First-principles data

## Tl2AgCaCl5 (Cmc21)
r2SCAN+rVV10 shifted to the HSE06 gap results
refractive index at long wavelengths: 1.96
electronic permittivity: 3.84
refractive index at 589 nm: 2.01
birefringence at long wavelengths: 0.023
birefringence at 589 nm: 0.027
Abbe number: 25

## WMo<sub>3</sub>Te<sub>2</sub>Se<sub>6</sub> (P-6m2)
r2SCAN shifted to the HSE06 gap + spin-orbit coupling results
refractive index at long wavelengths: 3.74
electronic permittivity: 14.0
refractive index at 589 nm: 4.35
birefringence at long wavelengths: 0.792
birefringence at 589 nm: 1.105
onset of direct absorption at 1 per μm: 1.23 eV

## HfTiS<sub>4</sub> (P2/m)
r2SCAN+rVV10 shifted to the HSE06 gap results
refractive index at long wavelengths: 3.20
electronic permittivity: 10.2
refractive index at 589 nm: 4.00
birefringence at long wavelengths: 0.576
birefringence at 589 nm: 1.026
onset of direct absorption at 1 per μm: 1.32 eV

## YAg(SO4)2 (P21/m)
r2SCAN shifted to the HSE06 gap results
refractive index at long wavelengths: 1.67
electronic permittivity: 2.80
refractive index at 589 nm: 1.69
birefringence at long wavelengths: 0.045
birefringence at 589 nm: 0.046
Abbe number: 69

## BiTiRuO6 (P312)
r2SCAN shifted to the HSE06 gap results
refractive index at long wavelengths: 2.76
electronic permittivity: 7.62
refractive index at 589 nm: 3.46
birefringence at long wavelengths: 0.048
birefringence at 589 nm: 0.582
onset of direct absorption at 1 per μm: 1.74 eV

## Fr<sub>2</sub>HgSe (Fm-3m)
r2SCAN+rVV10 shifted to the HSE06 gap results
refractive index at long wavelengths: 2.45
electronic permittivity: 5.99
refractive index at 589 nm: 2.89
onset of direct absorption at 1 per μm: 2.49 eV
theoretical onset above band gap: 0.22 eV
onset of direct absorption at 10 per μm: 2.53 eV

## ZnCoTe<sub>3</sub>O<sub>8</sub> (C2)
r2SCAN+U shifted to the HSE06 gap results
refractive index at long wavelengths: 2.03
electronic permittivity: 4.13
refractive index at 589 nm: 2.09
birefringence at long wavelengths: 0.130
birefringence at 589 nm: 0.147
Abbe number: 25

## Ca2TeF2 (I4/mmm)
r2SCAN shifted to the HSE06 gap results
refractive index at long wavelengths: 2.16
electronic permittivity: 4.66
refractive index at 589 nm: 2.28
birefringence at long wavelengths: 0.197
birefringence at 589 nm: 0.265
onset of direct absorption at 1 per μm: 3.35 eV

## Y<sub>2</sub>Se<sub>2</sub>S (Cmcm)
r2SCAN shifted to the HSE06 gap results
refractive index at long wavelengths: 2.66
electronic permittivity: 7.06
refractive index at 589 nm: 2.90
birefringence at long wavelengths: 0.085
birefringence at 589 nm: 0.139
onset of direct absorption at 1 per μm: 2.49 eV

## trirutile Ta<sub>2</sub>VO<sub>6</sub>
r2SCAN+U shifted to the HSE06 gap results
refractive index at long wavelengths: 2.44
electronic permittivity: 5.96
refractive index at 589 nm: 2.82
birefringence at long wavelengths: 0.163
birefringence at 589 nm: 0.577
onset of direct absorption at 1 per μm: 1.76 eV

## K<sub>3</sub>GaH<sub>6</sub> (Cmc2<sub>1</sub>)
r2SCAN shifted to the HSE06 gap results
refractive index at long wavelengths: 1.64
electronic permittivity: 2.70
refractive index at 589 nm: 1.68
birefringence at long wavelengths: 0.004
birefringence at 589 nm: 0.006
Abbe number: 23

## Na2MgMnCl6 (R3)
r2SCAN+U shifted to the HSE06 gap results
refractive index at long wavelengths: 1.69
electronic permittivity: 2.87
refractive index at 589 nm: 1.72
birefringence at long wavelengths: 0.002
birefringence at 589 nm: 0.001
Abbe number: 44

## Sr<sub>2</sub>BiF (Cmce)
r2SCAN+rVV10 shifted to the HSE06 gap results
refractive index at long wavelengths: 2.88
electronic permittivity: 8.29
refractive index at 589 nm: 3.73
birefringence at long wavelengths: 0.327
birefringence at 589 nm: 0.653
onset of direct absorption at 1 per μm: 1.32 eV

## Cs<sub>2</sub>Li<sub>3</sub>AlO<sub>4</sub> (Ibam)
r2SCAN shifted to the HSE06 gap results
refractive index at long wavelengths: 1.73
electronic permittivity: 2.99
refractive index at 589 nm: 1.75
birefringence at long wavelengths: 0.036
birefringence at 589 nm: 0.041
Abbe number: 47

## C<sub>24</sub>H<sub>24</sub>N<sub>2</sub>O<sub>12</sub> (P-1)
r2SCAN+rVV10 shifted to the HSE06 gap results
refractive index at long wavelengths: 1.89
electronic permittivity: 3.56
refractive index at 589 nm: 2.29
birefringence at long wavelengths: 0.484
birefringence at 589 nm: 0.888
onset of direct absorption at 1 per μm: 2.16 eV

## Tl<sub>2</sub>GeF<sub>4</sub> (Fmm2)
r2SCAN shifted to the HSE06 gap results
refractive index at long wavelengths: 1.79
electronic permittivity: 3.19
refractive index at 589 nm: 1.84
birefringence at long wavelengths: 0.057
birefringence at 589 nm: 0.072
Abbe number: 19